Simulation summary

HSE06 predicts that Ti2CoIr3 (Pmn21) (remark: doubtful: it relaxed to a cell whose proportions differ from the given one's by over 8%) has a volume of the conventional unit cell (Z = 2) of 165.7 Å³ and a volume per atom of 13.81 Å³. PET-OMAD-S (machine-learned potential) gives Ti4Ta2C5 (C2/m) a volume of the conventional unit cell (22 atoms) of 246.7 Å³. r²SCAN gives CaSb (P63/mmc) a unit cell volume (Z = 4) of 258.6 Å³ and a volume per atom of 32.32 Å³. PBEsol gives Ga4GeBi2Se (I-42m) a cell volume (Z = 2) of 441.1 Å³. HSE06 predicts that Rb2CdGeS4 (I-4) has a unit cell volume of 465.9 Å³ and a number of atoms in the cell of 16. PBE+D3(BJ) gives W2MoReS8 (P-6m2) a volume of the conventional unit cell (12 atoms) of 206.8 Å³ and a volume per atom of 17.23 Å³. LDA predicts that GaB3As4 (P-43m) has a unit cell volume (8 atoms) of 123.2 Å³. r2SCAN-L gives CrZn (Pm-3m) a cell volume V of 28.79 Å³, a number of formula units Z of 1 and a volume per atom of 14.40 Å³.